When CrZn2Al8 (space group C2/m, No. 12) is calculated with DFT-r2SCAN, the plasma frequency is 6.28 eV, the rms Fermi velocity is 8.17 ×10⁵ m/s, the resistivity times mean free path is 11.0 ×10⁻¹⁶ Ω m², the lowest plasma frequency is 5.56 eV, the highest plasma frequency is 6.70 eV and the resistivity times mean free path along best axis is 9.91 ×10⁻¹⁶ Ω m².